Q: What does DFT (r2SCAN) give for tetragonal Mg-Ru compound Mg8Ru [No. 139]?
A: The energy above the ground-state hull is 47 meV per atom, the E_coh is 2.21 eV atom⁻¹, the DOS at the Fermi level is 0.29 per eV per atom, the γ_band is 6.12 mJ/(mol K²) and the mass density is 2.70 g cm⁻³.

Q: What does DFT (r2SCAN) give for orthorhombic PdCu6Ge2 (palladium copper germanide) [No. 71]?
A: The energy above the ground-state hull is 109 meV per atom, the E_coh is 3.90 eV atom⁻¹, the DOS at the Fermi level is 0.23 per eV per atom, the γ_band is 4.95 mJ/(mol K²) and the mass density is 8.83 g cm⁻³.